Simulation summary

## cubic LiScNiSi in F-43m, no. 216
TASK results
theoretical direct gap Eg,dir: 1.330 eV

## Gd2HfO5 in C2/c
DFT (r2SCAN) results
bulk modulus B: 138 GPa

## orthorhombic PbGe5 in Imm2, no. 44
DFT (PBEsol) results
lowest zone-center optical phonon frequency (negative if imaginary): 42.52 cm^-1

## Ti4RuZn3 in P4/mmm
DFT (r2SCAN) results
density ρ: 6.75 g/cm^3

## tetragonal Cu2MgSnS4 in I-42m, no. 121, Al dopant on a Sn site, in the growth environment that most promotes this defect
r²SCAN with HSE06 band edges results
defect formation energy ΔHD,q (q = 0, EF = EV): 1.01 eV
defect formation energy ΔHD,q (q = -1, EF = EV): 1.12 eV

## rhombohedral W2O3(BO3)2(0001) slab in R-3c, no. 167
DFT (r2SCAN) results
VBM depth below vacuum: 7.97 eV

## rhombohedral Ba2CmSbO6 in R-3, no. 148
hybrid DFT (HSE06) results
theoretical smallest direct gap: 4.75 eV
theoretical band gap with SOC: 3.98 eV

## rock-salt CaO in Fm-3m, no. 225
r²SCAN+rVV10 results
ΔEf: -3.28 eV atom⁻¹
experiment: formation enthalpy = -635.5 kJ/mol (298.15 K)

## Rh6CuNiAl4 in I4/mmm
PBEsol+DMFT results
max. long-lived d moment (PM state): 0.769 μ_B
maximum equal-time d-shell moment: 1.151 μ_B

## wurtzite ZnO, Cl dopant on an O site paired with a Ga dopant on a Zn site
hybrid DFT (HSE06) results
pair binding energy for p-type limit, EF = Ev (positive if bound): -0.89 eV
pair binding energy for EF = Ev + Eg/2 (positive if bound): -0.89 eV
pair binding energy for n-type limit, EF = Ec (positive if bound): -0.89 eV
pair binding energy for neutral defects (positive if bound): -0.89 eV

## TiGe2(010)/GaSb(111)A
r²SCAN+rVV10 results
remark: this method failed a lab check: work of separation
interface separation energy: 1.24 J m⁻²

## trigonal LiMnIrO6 in P312, no. 149
PET-OMat-S (machine-learned potential) results
elastic constant C44: 16.97 GPa
Poisson's ratio (Voigt–Reuss–Hill average): 0.270
polycrystalline longitudinal elastic wave velocity vl: 4.138 km/s
polycrystalline transverse sound velocity: 2.323 km/s
θD from elastic constants: 343.9 K

## Sr2(O2)F2 in C2/m
DFT (r2SCAN) results
ΔEf: -3.15 eV atom⁻¹

## cubic NbCu7 in Fm-3m, no. 225
DFT (LDA) results
DOS near EF (about ±0.2 eV): 1.009 states/eV per atom
highest spin magnetic moment among all atomic sites: 0.000 μ_B

## hexagonal Zr3Rh2PtAl3 in P-62m, no. 189
DFT (r2SCAN) results
remark: metallic, and in good metals electrons carry most of the heat
K/G: 2.87
longitudinal wave velocity: 5.43 km/s
transverse wave speed cT: 2.65 km/s
Debye velocity: 2.98 km/s
Debye temperature θD: 342 K
κ_min: 0.89 W/mK

## tetragonal TaNi2Si2 in I4/mmm, no. 139
AM05 results
ΔEf: -0.61 eV atom⁻¹